[the RPA on a reaction (on r2SCAN's orbitals)] FeH₆Mg₂ (Fm3̄m): mean energy to give off all its H2 by the RPA = 0.85 eV per molecule